## Te-As-Ge glass (21 at.% As and 15 at.% Ge, balance Te)
r²SCAN+rVV10 results
remark: a learned potential made the glass
density ρ: 5.36 g/cm^3

## In$_3$Ga$_3$Sb$_5$P [#8]
DFT (r2SCAN) results
density ρ: 5.457 g/cm^3
mean nearest-neighbour distance: 2.619 Å
lattice constant a: 16.45 Å
lattice parameter b: 4.385 Å
lattice parameter c: 10.47 Å
lattice angle β of the conventional cell: 106.0 degrees

## Nd$_2$N [#166]
rev-vdW-DF2 results
density ρ: 7.03 g/cm^3
formation energy with respect to competing phases: 63 meV/atom
D(E$_F$): 0.75 per eV per atom

## silicon aluminum phosphorus oxide glass (Al/(Si+Al+P) = 0.37, P/(Si+Al+P) = 0.25)
r²SCAN+rVV10 results
remark: a learned potential made the glass
density ρ: 2.472 g/cm^3
E: 70.551 GPa
average cation coordination: 4.073
average bond distance: 1.652 Å
formation energy per atom: -2.886 eV per atom